Simulation summary

Compound; Space group; Functional; Remark; Result
MgCd2WO6 (magnesium cadmium tungsten oxide); R3; MACE-MPA-0+D3(BJ) (machine-learned potential); -; "unit-cell volume (hexagonal axes, 30 atoms) 357.9 Å³; volume per atom 11.93 Å³"
Na3AgO2; R-3c; r²SCAN+rVV10; -; "unit-cell volume (hexagonal axes, Z = 6) 548.3 Å³; volume per atom 15.23 Å³"
intermetallic TaNb2; Cmcm; r2SCAN meta-GGA; -; unit-cell volume (12 atoms) 216.4 Å³
ZnSc2SnO6; R3; rigid-ion Morse (force field); -; unit-cell volume (hexagonal axes, Z = 3) 344.9 Å³
Zn3Se2S; Cmc21; r2SCAN meta-GGA; -; unit-cell volume (Z = 4) 519.2 Å³
KInGe (potassium indium germanide); P-6m2; MACE-MPA-0 (machine-learned potential); -; "unit-cell volume 99.93 Å³; number of formula units Z 1"
Na2AgScI6 (sodium silver scandium iodide); R3; r²SCAN+rVV10; -; "unit-cell volume (hexagonal axes, Z = 3) 1080 Å³; volume per atom 36.00 Å³"
IrCuAl6; P-6m2; DFT (PBEsol); -; "unit-cell volume 122.0 Å³; number of formula units Z 1"
Au2SiSb; R-3m; r2SCAN meta-GGA; -; "unit-cell volume (hexagonal axes, 12 atoms) 241.9 Å³; volume per atom 20.16 Å³"
CoRhF6 (cobalt rhodium fluoride); R-3; r2SCAN meta-GGA; -; unit-cell volume (hexagonal axes, Z = 3) 284.1 Å³
AgCuNi2F8 (silver copper nickel fluoride); Cmmm; r2SCAN meta-GGA; -; "unit-cell volume 286.8 Å³; number of atoms in the cell 24; volume per atom 11.95 Å³"
PbSnZn2Se4 (lead tin zinc selenide); R3m; PET-OMat-S (machine-learned potential); doubtful: it relaxed to a cell whose proportions differ from the given one's by over 8%; unit-cell volume (hexagonal axes, 24 atoms) 669.5 Å³
ordered In0.875Al0.125Sb0.875As0.125; Pm; PET-OMat-S (machine-learned potential); -; "unit-cell volume (16 atoms) 556.9 Å³; volume per atom 34.81 Å³"
BaCu2S4; I41/a; r2SCAN meta-GGA; -; unit-cell volume (28 atoms) 639.9 Å³
In2S3; Imm2; HSE06 hybrid DFT; -; "unit-cell volume 272.9 Å³; number of formula units Z 2"
V2Pt5NiSi8 (vanadium platinum nickel silicide); Pm; r2SCAN meta-GGA; -; "unit-cell volume (16 atoms) 232.4 Å³; volume per atom 14.52 Å³"
TaNbMo2P4; Amm2; HSE06 hybrid DFT; -; "unit-cell volume 237.5 Å³; number of formula units Z 2"
ordered MgAs0.5P3.5; P1; DFT (PBEsol); -; "unit-cell volume (10 atoms) 197.7 Å³; volume per atom 19.77 Å³"
Y3NbN4 (yttrium niobium nitride); Cmmm; DFT (PBEsol); -; "unit-cell volume 207.9 Å³; number of atoms in the cell 16; volume per atom 12.99 Å³"
intermetallic CaLaPtCu; Amm2; HSE12s; -; unit-cell volume (Z = 2) 199.9 Å³
ordered Ge0.5Si0.5O2; Cc; revTPSS; -; "unit-cell volume (24 atoms) 375.1 Å³; volume per atom 15.63 Å³"
CuSnCl3 (copper tin chloride); Pm; SevenNet-l3i5 (machine-learned potential); doubtful; unit-cell volume (Z = 1) 148.4 Å³
MgTaN2 (magnesium tantalum nitride); P63/mmc; r2SCAN meta-GGA; -; "unit-cell volume 82.64 Å³; number of atoms in the cell 8"
intermetallic Ir3Zn; Cmmm; vdW-DF-cx; -; "unit-cell volume 111.9 Å³; number of atoms in the cell 8"